First-principles data

formula, space group, functional, result
CsRbW4O12, "F-43m, No. 216", PET-OMAD-S (machine-learned potential), unit cell volume 1105 Å³; number of formula units Z 4
TiSn5N8, "F-43m, No. 216", PET-OMAD-S (machine-learned potential), unit cell volume 716.8 Å³; number of formula units Z 4
La8O4Se3S5, "P1, No. 1", MACE-MPA-0 (machine-learned potential), unit cell volume 469.7 Å³; number of formula units Z 1
ZnGe3O4, "Pmm2, No. 25", r2SCAN+rVV10, unit cell volume (8 atoms) 115.6 Å³
Sn2BiScSe2S3, "Cm, No. 8", DFT-r2SCAN, unit cell volume 483.7 Å³; number of atoms in the cell 18
chalcopyrite AgAlS2, -, DFT-HSE06, unit cell volume (Z = 4) 342.7 Å³
Ca2HfO3, "P6_3/mmc, No. 194", DFT-r2SCAN, unit cell volume (Z = 2) 152.4 Å³; volume per atom 12.70 Å³
SiB4O8, I-42m, DFT-r2SCAN, unit cell volume (26 atoms) 374.9 Å³; volume per atom 14.42 Å³